{"compound": "Ba2GaSe3", "space_group": "P-1", "method": "r2SCAN meta-GGA", "unit cell volume (Z = 2) [Å³]": 415.9, "volume per atom [Å³]": 34.66}
{"compound": "β-gallium oxide", "method": "DFT (PBE)", "unit cell volume (Z = 4) [Å³]": 220.1}
{"compound": "cubic Laves phase ScCo2", "method": "PBE0", "unit cell volume [Å³]": 358.8, "number of atoms in the cell": 24}
{"compound": "cubic SrTaO3", "method": "HSE06 hybrid DFT", "unit cell volume [Å³]": 65.16, "number of atoms in the cell": 5, "volume per atom [Å³]": 13.03}